According to r2SCAN, Sn2Cu5Sc (#123) has a states at the Fermi level per eV per atom of its element (Sc 3d) of 0.91, a states at the Fermi level per eV per atom of its element (Cu 3d) of 0.083, a states at the Fermi level per eV per atom of its element (Sn 5s) of 0.028 and a states at the Fermi level per eV per atom of its element (Sn 5p) of 0.28.